[r²SCAN] TaNb2Mo7W in Cm: volume of the conventional unit cell (22 atoms) = 356.9 Å³
[r2SCAN+rVV10] Al5Sb3Se3 in Pmm2: volume of the conventional unit cell = 307.8 Å³, number of atoms in the cell = 11, volume per atom = 27.98 Å³